| Crystal | Symmetry | Theory | Result |
|---|---|---|---|
| rhombohedral CsNa₂GdBr₆ | No. 146 | HSE06 | theoretical direct band gap 5.39 eV |
| tetragonal Rb₂MnCl₂F₄ | No. 139 | r²SCAN+U | theoretical direct band gap 2.36 eV |
| K7PbBi2B15O30 | R32 | HSE06 | theoretical direct band gap 4.69 eV; theoretical band gap in the presence of spin-orbit coupling 3.92 eV; theoretical lowest direct energy gap with spin–orbit effects 3.92 eV |
| Ca2PbO4 | Pbam | HSE06 | theoretical direct band gap 3.06 eV |